{"compound": "CdNbVO6", "space_group": "Amm2", "method": "SG4", "unit cell volume [Å³]": 335.6, "number of atoms in the cell": 18}
{"compound": "monoclinic HgZn₃SeSTe₂", "space_group": "#8", "method": "r2SCAN+SOC", "cell volume V [Å³]": 419.4, "number of formula units Z": 2}